DFT results

compound & symmetry & theory & result \\
\hline
rhombohedral Mg$_{2}$Pd$_{4}$AuBi & R$\bar{3}$m, no. 166 & r2SCAN & convex hull distance ΔE$_{hull}$ 62 meV per atom; cohesive energy 3.66 eV atom⁻¹; total density of states (TDOS) at E$_{F}$ 0.35 per eV per atom; γ$_{band}$ 6.64 mJ/(mol K²); density 10.71 g/cm3; E$_{form}$ (SOC) -0.448 eV atom⁻¹ \\
orthorhombic Sr$_{3}$Cu$_{4}$Ga$_{4}$ & Immm, no. 71 & r2SCAN & convex hull distance ΔE$_{hull}$ 55 meV per atom; cohesive energy 3.25 eV atom⁻¹; total density of states (TDOS) at E$_{F}$ 0.52 per eV per atom; γ$_{band}$ 13.4 mJ/(mol K²); density 5.58 g/cm3 \\
Y12Ni5Ga & Immm & r2SCAN & convex hull distance ΔE$_{hull}$ 6 meV per atom; cohesive energy 4.50 eV atom⁻¹; total density of states (TDOS) at E$_{F}$ 0.92 per eV per atom; γ$_{band}$ 38.9 mJ/(mol K²); density 5.41 g/cm3 \\
trigonal SrCaIrO$_{6}$ & P$\bar{3}$1c, no. 163 & r2SCAN & convex hull distance ΔE$_{hull}$ 164 meV per atom; cohesive energy 4.82 eV atom⁻¹; total density of states (TDOS) at E$_{F}$ 0.52 per eV per atom; γ$_{band}$ 11.07 mJ/(mol K²); density 5.10 g/cm3; E$_{form}$ (SOC) -1.715 eV atom⁻¹ \\
Sr2MnCmO6 & P21/c & r²SCAN+U & convex hull distance ΔE$_{hull}$ 54 meV per atom; total density of states (TDOS) at E$_{F}$ 0.31 per eV per atom; γ$_{band}$ 0.88 ×10⁻⁴ k_B/K per atom; density 7.14 g/cm3; total magnetic moment 9 μB per formula unit; E$_{form}$ (SOC) -2.830 eV atom⁻¹ \\
hexagonal PdPtGe & P$\bar{6}$2m, no. 189 & r2SCAN & convex hull distance ΔE$_{hull}$ 0.0 meV per atom; cohesive energy 5.05 eV atom⁻¹; total density of states (TDOS) at E$_{F}$ 0.19 per eV per atom; γ$_{band}$ 1.35 mJ/(mol K²); density 13.5 g/cm3; E$_{form}$ (SOC) -0.472 eV atom⁻¹ \\
tetragonal BaPd$_{2}$SnS$_{4}$ & I$\bar{4}$2m, no. 121 & r2SCAN & convex hull distance ΔE$_{hull}$ 111 meV per atom; cohesive energy 4.07 eV atom⁻¹; total density of states (TDOS) at E$_{F}$ 0.22 per eV per atom; γ$_{band}$ 4.08 mJ/(mol K²); density 5.41 g/cm3; E$_{form}$ (SOC) -0.898 eV atom⁻¹ \\
monoclinic V$_{6}$CoIr$_{5}$ & C2/m, no. 12 & r2SCAN & convex hull distance ΔE$_{hull}$ 49 meV per atom; cohesive energy 6.20 eV atom⁻¹; total density of states (TDOS) at E$_{F}$ 0.52 per eV per atom; γ$_{band}$ 14.6 mJ/(mol K²); density 13.63 g/cm3; E$_{form}$ (SOC) -0.498 eV atom⁻¹ \\
SrMg7Ag5 & Imm2 & r2SCAN & convex hull distance ΔE$_{hull}$ 41 meV per atom; cohesive energy 2.33 eV atom⁻¹; total density of states (TDOS) at E$_{F}$ 0.43 per eV per atom; γ$_{band}$ 13.0 mJ/(mol K²); density 4.83 g/cm3 \\
CaIn2GaSn & Cmcm & r2SCAN & convex hull distance ΔE$_{hull}$ 106 meV per atom; cohesive energy 2.86 eV atom⁻¹; total density of states (TDOS) at E$_{F}$ 0.40 per eV per atom; γ$_{band}$ 4.75 mJ/(mol K²); density 6.14 g/cm3; E$_{form}$ (SOC) -0.269 eV atom⁻¹ \\
rhombohedral Zn$_{3}$P$_{6}$N$_{12}$Cl & R3m, no. 160 & r2SCAN & convex hull distance ΔE$_{hull}$ 40 meV per atom; cohesive energy 4.35 eV atom⁻¹; total density of states (TDOS) at E$_{F}$ 0.31 per eV per atom; γ$_{band}$ 15.8 mJ/(mol K²); density 3.48 g/cm3 \\
trigonal Ni$_{2}$ZnAl$_{2}$ & P$\bar{3}$m1, no. 164 & r2SCAN & convex hull distance ΔE$_{hull}$ 99 meV per atom; cohesive energy 4.04 eV atom⁻¹; total density of states (TDOS) at E$_{F}$ 0.38 per eV per atom; γ$_{band}$ 4.55 mJ/(mol K²); density 5.82 g/cm3 \\
monoclinic VFe$_{4}$Ir & C2/m, no. 12 & r2SCAN & convex hull distance ΔE$_{hull}$ 32 meV per atom; cohesive energy 5.25 eV atom⁻¹; total density of states (TDOS) at E$_{F}$ 0.56 per eV per atom; γ$_{band}$ 7.92 mJ/(mol K²); density 10.26 g/cm3; E$_{form}$ (SOC) -0.178 eV atom⁻¹ \\
tetragonal TiGaAl$_{2}$ & I4/mmm, no. 139 & r2SCAN & convex hull distance ΔE$_{hull}$ 0.0 meV per atom; cohesive energy 4.12 eV atom⁻¹; total density of states (TDOS) at E$_{F}$ 0.36 per eV per atom; γ$_{band}$ 3.40 mJ/(mol K²); density 4.56 g/cm3 \\
orthorhombic Ta$_{4}$NbB$_{6}$ & Cmmm, no. 65 & r2SCAN & convex hull distance ΔE$_{hull}$ 0.0 meV per atom; cohesive energy 7.71 eV atom⁻¹; total density of states (TDOS) at E$_{F}$ 0.23 per eV per atom; γ$_{band}$ 6.1 mJ/(mol K²); density 12.47 g/cm3; E$_{form}$ (SOC) -0.861 eV atom⁻¹ \\
orthorhombic NbCrCo & Amm2, no. 38 & r2SCAN & convex hull distance ΔE$_{hull}$ 121 meV per atom; cohesive energy 4.85 eV atom⁻¹; total density of states (TDOS) at E$_{F}$ 0.90 per eV per atom; γ$_{band}$ 6.36 mJ/(mol K²); density 8.45 g/cm3 \\